According to DFT (r2SCAN), wurtzite-derived Zn3MoN4 has a volume of the conventional unit cell (Z = 2) of 193.6 Å³ and a volume per atom of 12.10 Å³. At the HSEsol level, NaCl-type AgI shows a volume of the conventional unit cell of 219.8 Å³ and a number of formula units Z of 4.